| Compound | Space group | System | Functional | Formation energy (charge +1, Fermi level at VBM) [eV] | Formation energy (charge 0, Fermi level at VBM) [eV] |
|---|---|---|---|---|---|
| cubic ZrW2O8 | P213, No. 198 | F_O, Wyckoff 4a (0.48, 0.48, 0.48), at the chemical potential limit that most favors the defect | r2SCAN with HSE06 band edges | -2.96 | 1.10 |